DFT results

## NiSn2 (space group Fm-3m, No. 225)
r2SCAN meta-GGA results
net moment: 0.00 μB per atom

## LaFe2Ga2C (space group P4/mmm, No. 123)
r2SCAN meta-GGA results
net moment: 0.00 μB per atom